DFT results

compound; symmetry; functional; result
PdSbO4; P2/c, no. 13; r²SCAN; "E_hull 43 meV per atom; atomisation energy per atom 4.01 eV per atom; D_calc 7.02 g/cc; DFT+SOC formation energy -1.005 eV per atom"
RbLaPo2; R-3m, no. 166; r2SCAN+rVV10; "E_hull 0.0 meV per atom; atomisation energy per atom 3.97 eV per atom; D_calc 6.22 g/cc; DFT+SOC formation energy -1.390 eV per atom"
CsCd4P3; P4/mmm, no. 123; r2SCAN+rVV10; "E_hull 4 meV per atom; atomisation energy per atom 2.38 eV per atom; D_calc 5.47 g/cc"
Mg3In2I8; C2/m, no. 12; r2SCAN+rVV10; "E_hull 65 meV per atom; atomisation energy per atom 2.66 eV per atom; D_calc 4.36 g/cc; DFT+SOC formation energy -0.924 eV per atom"